Compound  Symmetry  Method  Result
Sc2MgO4  Cmcm  rigid-ion Morse (force field)  unit cell volume (Z = 4) 308.9 Å³; volume per atom 11.03 Å³
Sn2NbS5Se  P3m1  r2SCAN+rVV10  unit-cell volume 200.4 Å³; number of atoms in the cell 9; volume per atom 22.26 Å³
YAu2Al  Fm-3m  r2SCAN+rVV10  unit cell volume 309.9 Å³; number of formula units Z 4
Pt2LaGe  Pnma  PBEsol  unit cell volume (Z = 4) 309.9 Å³; volume per atom 19.37 Å³
Ir4Ta2TiZrSi4  Pm  PET-OMAD-S (machine-learned potential)  volume of the unit cell 177.1 Å³; number of formula units Z 1; volume per atom 14.76 Å³
Si3GeP4SeO  P1  PBEsol  volume of the conventional unit cell (10 atoms) 196.7 Å³; volume per atom 19.67 Å³
sulfur (S)  P3121  PBE+D3(BJ)  unit-cell volume 71.51 Å³; number of atoms in the cell 3; volume per atom 23.84 Å³
ZnMn2  I4/mmm  r²SCAN  conventional cell volume (6 atoms) 85.56 Å³
Pd3CoY4  P4/mmm  r²SCAN  conventional cell volume 167.8 Å³; number of formula units Z 1
SrCaZr2O6  P4/mmm  rigid-ion Morse (force field)  volume of the unit cell 142.0 Å³; number of formula units Z 1
Ga2Al3As5  Imm2  r²SCAN  cell volume V 456.8 Å³; number of formula units Z 2; volume per atom 22.84 Å³
Ga3B4P7  I-4m2  HSE06  volume of the conventional unit cell (28 atoms) 420.0 Å³
NbLiSe3  R3c  MACE-MPA-0 (machine-learned potential)  volume of the conventional unit cell (hexagonal axes) 687.3 Å³; number of atoms in the cell 30
Mo2GeSi3  P4mm  HSE06  unit cell volume 81.78 Å³; number of formula units Z 1
cesium lithium sulfate (CsLiSO4)  Pnma  vdW-DF3-opt2  volume of the conventional unit cell 445.5 Å³; number of atoms in the cell 28
Bi4Cu4W7TeO32  P1  HSE06  volume of the unit cell (48 atoms) 652.8 Å³
Cu2MgS2  P-3m1  HSEsol  unit-cell volume (Z = 1) 76.05 Å³; volume per atom 15.21 Å³
SnCoCuAu  Pmmm  HISS  conventional cell volume (Z = 1) 58.56 Å³
CdZn2S3  I-4m2  PET-MAD-S 1.6 (machine-learned potential)  conventional cell volume 256.4 Å³; number of atoms in the cell 12
W4VC3  I4/mcm  r²SCAN  conventional cell volume 366.2 Å³; number of atoms in the cell 32; volume per atom 11.44 Å³
ErFeO3  Pnma  PBEsol  unit cell volume 215.0 Å³; number of atoms in the cell 20
Ba2CdB2O6  C2/m  HISS  cell volume 297.3 Å³; number of atoms in the cell 22
ReLi3O5  P-1  PBE  unit-cell volume (Z = 2) 185.6 Å³
RuCoDy2O6  P21/c  r²SCAN  unit cell volume 225.6 Å³; number of formula units Z 2